DFT results

r2SCAN run on In3PO4 (space group P63) finished: vibrational entropy at 50 K = 46.4 J/(mol K), vibrational entropy at 100 K = 106.4 J/(mol K), vibrational entropy at 200 K = 188.8 J/(mol K), vibrational entropy at 298 K = 247.2 J/(mol K), vibrational entropy at 600 K = 366.4 J/(mol K), vibrational entropy at 1000 K = 462.4 J/(mol K)